Simulation summary

CuAu-type copper indium disulfide, electrons
functional: HSE06 + SOC
S (300 K, doping 1e+18 cm⁻³): -252 μV/K
S (300 K, doping 1e+19 cm⁻³): -94 μV/K
S (300 K, doping 1e+20 cm⁻³): -27 μV/K

In6Se7 (P21/m), holes
functional: HSE06 + SOC
S (300 K, doping 1e+18 cm⁻³): 362 μV/K
S (300 K, doping 1e+19 cm⁻³): 179 μV/K
S (300 K, doping 1e+20 cm⁻³): 63 μV/K

YSnF7 (P21/c), holes
functional: HSE06 + SOC
remark: The holes are so heavy that they may hop rather than move in bands, which the calculation assumes
S (300 K, doping 1e+18 cm⁻³): 766 μV/K
S (300 K, doping 1e+19 cm⁻³): 567 μV/K
S (300 K, doping 1e+20 cm⁻³): 368 μV/K
S (300 K, doping 1e+21 cm⁻³): 166 μV/K

Ge3Se2S (C2/m), holes
functional: r2SCAN + SOC
remark: The undoped crystal's own electrons and holes change the coefficient by 10 μV/K or more up to 10¹⁸ per cm³ at 300 K, up to 10¹⁹ at 600 K and up to 10¹⁹ at 900 K, and the second set's often at heavier doping and lower temperature too. Those values hang on the overlap, and on giving electrons and holes the same relaxation time. r2SCAN can close a real gap. HSE06 gives these bands a gap of 0.15 eV
S (300 K, doping 1e+18 cm⁻³): 105 μV/K
S (300 K, doping 1e+19 cm⁻³): 83 μV/K
S (300 K, doping 1e+20 cm⁻³): 39 μV/K

KAlF4 (P4/mmm), holes
functional: r2SCAN + SOC
remark: The holes are so heavy that they may hop rather than move in bands, which the calculation assumes
S (300 K, doping 1e+18 cm⁻³): 811 μV/K
S (300 K, doping 1e+19 cm⁻³): 613 μV/K
S (300 K, doping 1e+20 cm⁻³): 416 μV/K
S (300 K, doping 1e+21 cm⁻³): 226 μV/K

ilmenite cadmium metastannate, electrons
functional: HSE06 + SOC
S (300 K, doping 1e+18 cm⁻³): -303 μV/K
S (300 K, doping 1e+19 cm⁻³): -127 μV/K
S (300 K, doping 1e+20 cm⁻³): -33 μV/K

PbZrO3 (Pbam), holes
functional: r2SCAN + SOC
S (300 K, doping 1e+18 cm⁻³): 559 μV/K
S (300 K, doping 1e+19 cm⁻³): 363 μV/K
S (300 K, doping 1e+20 cm⁻³): 182 μV/K
S (300 K, doping 1e+21 cm⁻³): 46 μV/K

CaBi2O5 (Cmcm), holes
functional: r2SCAN + SOC
remark: The undoped crystal's own electrons and holes change the coefficient by 10 μV/K or more up to 10²¹ per cm³ at 300 K, up to 10²¹ at 600 K and up to 10²¹ at 900 K, and the second set's often at heavier doping and lower temperature too. Those values, of which some even have their sign reversed, hang on the overlap, and on giving electrons and holes the same relaxation time. r2SCAN can close a real gap. HSE06 gives these bands no gap
S (300 K, doping 1e+18 cm⁻³): -3 μV/K
S (300 K, doping 1e+19 cm⁻³): -3 μV/K
S (300 K, doping 1e+20 cm⁻³): -3 μV/K
S (300 K, doping 1e+21 cm⁻³): -4 μV/K

ordered GaSe0.75S0.25 (P63mc), holes
functional: HSE06 + SOC
S (300 K, doping 1e+18 cm⁻³): 478 μV/K

tetragonal lanthanum orthovanadate (I41/amd), electrons
functional: HSE06 + SOC
S (300 K, doping 1e+18 cm⁻³): -509 μV/K
S (300 K, doping 1e+19 cm⁻³): -313 μV/K
S (300 K, doping 1e+20 cm⁻³): -136 μV/K
S (300 K, doping 1e+21 cm⁻³): -36 μV/K

wurtzite InP (P63mc), electrons
functional: r2SCAN + SOC
S (300 K, doping 1e+18 cm⁻³): -191 μV/K
S (300 K, doping 1e+19 cm⁻³): -62 μV/K

CaGe4O9 (C2), electrons
functional: HSE06 + SOC
S (300 K, doping 1e+18 cm⁻³): -364 μV/K
S (300 K, doping 1e+19 cm⁻³): -177 μV/K
S (300 K, doping 1e+20 cm⁻³): -51 μV/K

Cd(CH4N2S)2(SCN)2·2H2O (P-1), holes
functional: r2SCAN + SOC
remark: The holes are so heavy that they may hop rather than move in bands, which the calculation assumes
S (300 K, doping 1e+18 cm⁻³): 695 μV/K
S (300 K, doping 1e+19 cm⁻³): 496 μV/K
S (300 K, doping 1e+20 cm⁻³): 298 μV/K
S (300 K, doping 1e+21 cm⁻³): 103 μV/K

reidite (zirconium orthosilicate), electrons
functional: HSE06 + SOC
remark: The electrons are so heavy that they may hop rather than move in bands, which the calculation assumes
S (300 K, doping 1e+18 cm⁻³): -801 μV/K
S (300 K, doping 1e+19 cm⁻³): -603 μV/K
S (300 K, doping 1e+20 cm⁻³): -404 μV/K
S (300 K, doping 1e+21 cm⁻³): -204 μV/K

SrAl2GeO6 (C2/c), electrons
functional: HSE06 + SOC
S (300 K, doping 1e+18 cm⁻³): -387 μV/K
S (300 K, doping 1e+19 cm⁻³): -198 μV/K
S (300 K, doping 1e+20 cm⁻³): -60 μV/K

ULMOF-2 (lithium biphenyldicarboxylate), electrons
functional: r2SCAN + SOC
S (300 K, doping 1e+18 cm⁻³): -693 μV/K
S (300 K, doping 1e+19 cm⁻³): -495 μV/K
S (300 K, doping 1e+20 cm⁻³): -298 μV/K
S (300 K, doping 1e+21 cm⁻³): -108 μV/K

Ag2GeS3 (Imm2), electrons
functional: r2SCAN + SOC
remark: The undoped crystal's own electrons and holes change the coefficient by 10 μV/K or more up to 10¹⁸ per cm³ at 300 K, up to 10¹⁹ at 600 K and up to 10¹⁹ at 900 K, and the second set's often at heavier doping and lower temperature too. Those values hang on the gap, and on giving electrons and holes the same relaxation time. r2SCAN usually makes a gap too narrow. HSE06 gives these bands a gap of 0.80 eV
S (300 K, doping 1e+18 cm⁻³): -224 μV/K
S (300 K, doping 1e+19 cm⁻³): -100 μV/K
S (300 K, doping 1e+20 cm⁻³): -55 μV/K

zinc orthosilicate (Zn2SiO4) (R-3), electrons
functional: r2SCAN + SOC
S (300 K, doping 1e+18 cm⁻³): -372 μV/K
S (300 K, doping 1e+19 cm⁻³): -184 μV/K
S (300 K, doping 1e+20 cm⁻³): -55 μV/K

benitoite-type KMgP3O9, electrons
functional: HSE06 + SOC
S (300 K, doping 1e+18 cm⁻³): -410 μV/K
S (300 K, doping 1e+19 cm⁻³): -218 μV/K
S (300 K, doping 1e+20 cm⁻³): -69 μV/K

ZnTe (Cmcm), holes
functional: r2SCAN + SOC
remark: The undoped crystal's own electrons and holes change the coefficient by 10 μV/K or more up to 10²¹ per cm³ at 300 K, up to 10²¹ at 600 K and up to 10²¹ at 900 K, and the second set's often at heavier doping and lower temperature too. Those values hang on the overlap, and on giving electrons and holes the same relaxation time. r2SCAN can close a real gap
S (300 K, doping 1e+18 cm⁻³): 9 μV/K
S (300 K, doping 1e+19 cm⁻³): 9 μV/K
S (300 K, doping 1e+20 cm⁻³): 8 μV/K
S (300 K, doping 1e+21 cm⁻³): 7 μV/K

olivine-type LiMgAsO4, holes
functional: r2SCAN + SOC
S (300 K, doping 1e+18 cm⁻³): 649 μV/K
S (300 K, doping 1e+19 cm⁻³): 451 μV/K
S (300 K, doping 1e+20 cm⁻³): 259 μV/K
S (300 K, doping 1e+21 cm⁻³): 106 μV/K

lithium indium pyrophosphate (LiInP2O7) (P21), electrons
functional: HSE06 + SOC
S (300 K, doping 1e+18 cm⁻³): -413 μV/K
S (300 K, doping 1e+19 cm⁻³): -222 μV/K
S (300 K, doping 1e+20 cm⁻³): -74 μV/K

KZn2(BO3)Br2 (R32), electrons
functional: HSE06 + SOC
S (300 K, doping 1e+18 cm⁻³): -386 μV/K
S (300 K, doping 1e+19 cm⁻³): -197 μV/K
S (300 K, doping 1e+20 cm⁻³): -60 μV/K

Mg2SnF6 (P-31m), holes
functional: r2SCAN + SOC
S (300 K, doping 1e+18 cm⁻³): 595 μV/K
S (300 K, doping 1e+19 cm⁻³): 398 μV/K
S (300 K, doping 1e+20 cm⁻³): 210 μV/K
S (300 K, doping 1e+21 cm⁻³): 85 μV/K